First-principles data

Within r²SCAN, Au₁₃In₂ [P-1] is found to have a unit cell volume of 282.1 Å³ and a number of atoms in the cell of 15.